## tetragonal Ba2O9V5 [P4/mmm, tetragonal]
r²SCAN+U results
unit-cell volume: 190.2 Å³
number of formula units Z: 1
volume per atom: 11.89 Å³